Ba2Ca(BO3)2 (C2/m), Ba vacancy, in the growth that favours it most
functional: r2SCAN with HSE06 band edges
remark: further charges may be stable
formation energy (charge -1, Fermi level at VBM): 3.82 eV
formation energy (charge -2, Fermi level at VBM): 5.50 eV

CaTe2O5 (P21/c), interstitial Te, in the growth that favours it most
functional: r2SCAN with HSE06 band edges
formation energy (charge +4, Fermi level at VBM): -3.88 eV
formation energy (charge +3, Fermi level at VBM): -1.98 eV
formation energy (charge +2, Fermi level at VBM): -1.31 eV
formation energy (charge +1, Fermi level at VBM): 1.24 eV
formation energy (charge 0, Fermi level at VBM): 3.01 eV
formation energy (charge -1, Fermi level at VBM): 5.76 eV

4H-Ge, substitutional Ga impurity, site 4f at 1/3 2/3 0.16, in the growth that favours it most
functional: r2SCAN with HSE06 band edges
formation energy (charge 0, Fermi level at VBM): 0.07 eV
formation energy (charge -1, Fermi level at VBM): 0.09 eV

RTP (RbTiO(PO4)), O self-interstitial, in the growth that favours it most
functional: r2SCAN with HSE06 band edges
formation energy (charge 0, Fermi level at VBM): 2.19 eV
formation energy (charge -1, Fermi level at VBM): 6.30 eV
formation energy (charge -2, Fermi level at VBM): 9.21 eV

Cu2MgTiS4 (I-42m), Cu-on-Mg antisite, in the growth that favours it most
functional: r2SCAN with HSE06 band edges
remark: further charges may be stable
formation energy (charge -1, Fermi level at VBM): 0.80 eV

LuBiO3 (Pnma), Ni on Lu's site, in the growth that favours it most
functional: r2SCAN with HSE06 band edges
formation energy (charge 0, Fermi level at VBM): 1.36 eV
formation energy (charge -1, Fermi level at VBM): 1.97 eV
formation energy (charge -2, Fermi level at VBM): 5.36 eV

pyrite-type MgTe2 (Pa-3), Te vacancy, in the growth that favours it most
functional: r2SCAN+rVV10 with HSE06 band edges
formation energy (charge 0, Fermi level at VBM): 1.28 eV
formation energy (charge -2, Fermi level at VBM): 5.17 eV

Tb7RhI12 (R-3), O replacing I, site 18f at 0.05 0.18 0.84, in the growth that favours it most
functional: r2SCAN+rVV10 with HSE06 band edges
formation energy (charge -1, Fermi level at VBM): 1.37 eV

monoclinic GaTe (C2/m), Te vacancy, site 4i at 0.34 0 0.32, in the growth that favours it most
functional: r2SCAN+rVV10 with HSE06 band edges
formation energy (charge +2, Fermi level at VBM): 1.95 eV
formation energy (charge 0, Fermi level at VBM): 1.84 eV
formation energy (charge -1, Fermi level at VBM): 2.61 eV
formation energy (charge -2, Fermi level at VBM): 3.64 eV
formation energy (charge -3, Fermi level at VBM): 5.51 eV
formation energy (charge -4, Fermi level at VBM): 7.36 eV

Sr2Zn2O2SeS (P3m1), N replacing Se, in the growth that favours it most
functional: r2SCAN with HSE06 band edges
remark: further charges may be stable
formation energy (charge 0, Fermi level at VBM): 2.62 eV
formation energy (charge -1, Fermi level at VBM): 3.59 eV

NaNdTiO4 (P4/nmm), Na on Nd's site, in the growth that favours it most
functional: r2SCAN with HSE06 band edges
remark: The perfect crystal gains by a distortion that a defect or a carrier set off in another calculation, so it is probably unstable at 0 K, and these numbers are for the undistorted form
formation energy (charge 0, Fermi level at VBM): 3.80 eV
formation energy (charge -1, Fermi level at VBM): 4.05 eV
formation energy (charge -2, Fermi level at VBM): 5.35 eV

RuMo2Se4 (P-1), S replacing Se, site 2i at 0.37 0.63 0.27, in the growth that favours it most
functional: r2SCAN with HSE06 band edges
formation energy (charge 0, Fermi level at VBM): 0.04 eV

ordered Hf0.5Ti0.5O2 (I41/a), O vacancy, in the growth that favours it most
functional: r2SCAN with HSE06 band edges
remark: further charges may be stable
formation energy (charge +2, Fermi level at VBM): -5.68 eV
formation energy (charge +1, Fermi level at VBM): -2.21 eV
formation energy (charge 0, Fermi level at VBM): 1.65 eV

wolframite-type MgWO4, Mg self-interstitial, in the growth that favours it most
functional: r2SCAN with HSE06 band edges
remark: further charges may be stable
formation energy (charge +2, Fermi level at VBM): -5.44 eV
formation energy (charge +1, Fermi level at VBM): -1.53 eV
formation energy (charge 0, Fermi level at VBM): 2.52 eV

Mg2Zn3SeS4 (I-4m2), Zn vacancy, site 2a at 0 0 0, in the growth that favours it most
functional: r2SCAN with HSE06 band edges
remark: further charges may be stable
formation energy (charge +4, Fermi level at VBM): 1.32 eV
formation energy (charge +3, Fermi level at VBM): 1.42 eV
formation energy (charge +2, Fermi level at VBM): 1.35 eV
formation energy (charge 0, Fermi level at VBM): 2.90 eV
formation energy (charge -1, Fermi level at VBM): 3.75 eV
formation energy (charge -2, Fermi level at VBM): 5.31 eV

In2Te5(I) (Cc), In vacancy, site 4a at 0.01 0.38 0.17, in the growth that favours it most
functional: r2SCAN+rVV10 with HSE06 band edges
formation energy (charge -1, Fermi level at VBM): 1.81 eV

CaB4O7 (Pmn21), C replacing O, site 4b at 0.23 0.86 0.66, in the growth that favours it most
functional: r2SCAN with HSE06 band edges
remark: further charges may be stable
formation energy (charge -2, Fermi level at VBM): 12.03 eV

chalcopyrite MgSiAs2 (I-42d), Ni on Mg's site, in the growth that favours it most
functional: r2SCAN with HSE06 band edges
formation energy (charge +2, Fermi level at VBM): 1.52 eV
formation energy (charge +1, Fermi level at VBM): 1.23 eV
formation energy (charge 0, Fermi level at VBM): 1.31 eV
formation energy (charge -1, Fermi level at VBM): 2.37 eV
formation energy (charge -2, Fermi level at VBM): 4.37 eV

Lu2Ge2O7 (P-1), Ge self-interstitial, in the growth that favours it most
functional: r2SCAN with HSE06 band edges
formation energy (charge -2, Fermi level at VBM): 12.95 eV

Cd3(AsO4)2 (P21/c), Cl replacing O, site 4e at 0.12 0.56 0.11, in the growth that favours it most
functional: r2SCAN with HSE06 band edges
formation energy (charge +1, Fermi level at VBM): -1.01 eV
formation energy (charge 0, Fermi level at VBM): 2.32 eV
formation energy (charge -1, Fermi level at VBM): 5.05 eV

ordered Cd0.25Zn0.75Se (P-4m2), Cd vacancy, in the growth that favours it most
functional: r2SCAN+rVV10 with HSE06 band edges
formation energy (charge +2, Fermi level at VBM): 1.57 eV
formation energy (charge 0, Fermi level at VBM): 2.12 eV
formation energy (charge -1, Fermi level at VBM): 2.23 eV
formation energy (charge -2, Fermi level at VBM): 3.13 eV

La3SbO3 (C2/m), Cl replacing O, site 4i at 0.06 0 0.2, in the growth that favours it most
functional: r2SCAN with HSE06 band edges
formation energy (charge +1, Fermi level at VBM): 0.91 eV
formation energy (charge 0, Fermi level at VBM): 1.36 eV

AgIn2AsS2 (I-4m2), As vacancy, in the growth that favours it most
functional: r2SCAN+rVV10 with HSE06 band edges
remark: further charges may be stable
formation energy (charge +1, Fermi level at VBM): 1.73 eV
formation energy (charge -1, Fermi level at VBM): 2.55 eV

2H-MoSeS (P63mc), F replacing S, in the growth that favours it most
functional: r2SCAN+rVV10 with HSE06 band edges
formation energy (charge +1, Fermi level at VBM): 0.82 eV
formation energy (charge 0, Fermi level at VBM): 1.47 eV
formation energy (charge -1, Fermi level at VBM): 2.86 eV